Computed values

* YSc2InO (space group P4/mmm), (101) surface, ending in half a plane of ScInO over YSc: DFT (r2SCAN) work function 3.56 eV